Computed values

With DFT (r2SCAN), we obtain for orthorhombic In$_{3}$Sn$_{5}$ (#47) an energy above hull of 146 meV/atom, a cohesive energy of 2.79 eV/atom, a states at Fermi level of 0.49 per eV per atom, an unenhanced Sommerfeld coefficient of 9.28 mJ/(mol K²), a density of 7.22 g/cm³ and a formation energy with spin-orbit coupling of 0.149 eV/atom.